Computed values

Crystal	Space group	Case	Functional	Remark	Result
LaPd$_6$Sn	P4/mmm	-	r2SCAN	-	CIE 1976 lightness 79; CIELAB a* 2; b* value 1; chroma C* 2
TmPt$_2$Si$_2$	I4/mmm	-	r2SCAN	4f levels left out	theoretical band-gap energy (incl. SOC) 0.00 eV
LaNi$_8$P$_2$	C2/m	-	r2SCAN	-	unscreened Drude plasma energy 3.11 eV; minimum principal-axis bare plasma energy ħω_p,min 2.50 eV; first (lowest) plasmon energy 15.89 eV; plasmonic figure of merit −ε′/ε″ at 633 nm 0.27; solar energy absorption of an opaque layer 39 %; daylight transmittance of a 10 nm film 25 %
K$_2$Li$_2$PaS$_4$	C2/m	-	r2SCAN	-	m*$_{DOS}$ (electrons) 9.9 mₑ; effective conduction band density of states (300 K) 7.8e+20 per cm³; energy offset of the next same-spin conduction band 0.15 eV; valence band DOS mass 27 mₑ; valence band effective density of states N$_v$ at 300 K 3.5e+21 per cm³; energy offset ΔE to the next same-spin valence band 2.14 eV
Ca4GeSb	C2/c	-	r2SCAN	-	unscreened plasma frequency 2.06 eV; rms Fermi velocity ⟨v_F²⟩^(1/2) 4.85 ×10⁵ m/s; λ × ρ$_0$ 66.4 ×10⁻¹⁶ Ω m²; ħω_p,min 0.47 eV; maximum plasma energy ħω_p 3.47 eV; product of resistivity and electron mean free path along the most favourable axis 24.9 ×10⁻¹⁶ Ω m²
Ba2LaRuO6	R-3	-1.5% biaxial strain in the (0001) plane	HISS	not the ground state	lowest zone-center optical phonon frequency (negative if imaginary) -53.22 cm⁻¹
cubic hafnium(IV) nitride	-	-	r2SCAN	-	vib. free energy (50 K) 67 meV per atom; vib. free energy (100 K) 65 meV per atom; vib. free energy (200 K) 55 meV per atom; vib. free energy (298 K) 38 meV per atom; vib. free energy (600 K) -50 meV per atom; vib. free energy (1000 K) -222 meV per atom
LiLaAuGe$_2$	I$\bar{4}$m2	-	r2SCAN	-	ΔH$_f$ -0.8 eV per atom